Computed values

According to r²SCAN, Sb₃TeTh₄ (Cmmm) has a shear modulus G of 29 GPa and a Young's modulus of 78 GPa. At the r²SCAN level, the GaOSr₃ (221) surface (Pm3̄m) shows a surface energy σ of 0.7 J/m2. According to r²SCAN+rVV10, Ag₂SiTe₄Zn (I4̄2m) has an average on-site force constant of Ag of 60 N/m, an average on-site force constant of Zn of 71 N/m, an average on-site force constant of Si of 166 N/m and an average on-site force constant of Te of 120 N/m. According to HSE, AlBr₄Cl₄Pa (I4̄) has a theoretical E_g (direct) of 3.55 eV.